Computed values

Q: What does r2SCAN+rVV10 give for K3OI(110) deposited on CuGaS2(110)?
A: The work of separation is 0.345 J/m², the shortest distance across is 3.20 Å and the interface dipole is -2.32 eV.

Task: estimate the r2SCAN+rVV10 result for AsS2(100) deposited on Ca2Sn(001).
Answer: work of separation 1.64 J/m², shortest distance across 2.50 Å and interface dipole 1.57 eV